Task: estimate the r2SCAN result for La2PtCu3Al4 intermetallic [P-4m2].
Answer: modulus of rigidity 36.9 GPa, elastic modulus 98.0 GPa, Poisson ratio (ν) 0.33, calculated density 6.78 g/cc, bulk modulus 94.3 GPa and universal anisotropic index 0.60

Task: estimate the r2SCAN result for SrCaNd2Co4 intermetallic [P3m1].
Answer: heat of formation 0.0 eV/atom

Q: What does r2SCAN give for Ba4IrS6 [R-3c]?
A: The heat of formation is -1.8 eV/atom.

Task: estimate the r2SCAN + spin-orbit coupling result for electron transport in SbO2 [Pnna].
Answer: maximum S²σ/τ at 300 K 6.9 ×10¹⁰ W/(m K² s), maximum S²σ/τ at 600 K 17 ×10¹⁰ W/(m K² s) and maximum S²σ/τ at 900 K 27 ×10¹⁰ W/(m K² s)